DFT results

formula; space group; system; functional; remark; result
cubic sodium chloride (100) on top of orthorhombic BaSiN₂ (010), coincidence cell 2; -; -; r²SCAN+rVV10 with HSE06 band edges; -; "valence offset (film less substrate) -3.99 eV; conduction offset (film less substrate) -1.44 eV"
Ba3Ga2ZrO8; P-3m1; -; r²SCAN + SOC; -; "valence spin splitting 0.00 meV; valence spin splitting coefficient α 0.00 eV Å; conduction spin splitting 0.00 meV; conduction spin splitting coefficient α 0.00 eV Å"
Cr2CoPt8; C2/m; -; r2SCAN; -; magnetic moment 0.0 μB/atom
LaGaGe; Cc; -; r2SCAN; -; "plasma frequency 2.07 eV; rms Fermi velocity 4.56 ×10⁵ m/s; resistivity times mean free path 56.5 ×10⁻¹⁶ Ω m²; lowest plasma frequency 1.97 eV; highest plasma frequency 2.17 eV; resistivity times mean free path along best axis 51.8 ×10⁻¹⁶ Ω m²"
Ca2AgZn3; Fmmm; -; r2SCAN; -; "permittivity at 633 nm (ε1) -13; permittivity at 633 nm (ε2) 7.1"
cubic rhodium silicide (100)/hexagonal barium nickelate (11-20); -; -; r²SCAN+rVV10; this method failed a lab check: work of separation; work of separation 1.73 J/m²
La₃Te₄; No. 220; La 3d level, reference: fcc lanthanum, in space group 225; r2SCAN; -; initial state part of the shift 1.03 eV
CeYBr6; C2/m; -; r²SCAN+rVV10 shifted to the HSE06 gap; -; "refractive index at 589 nm (along b) 1.73; refractive index at 589 nm (at 34° from c) 1.77; refractive index at 589 nm (at 51° from a) 1.78"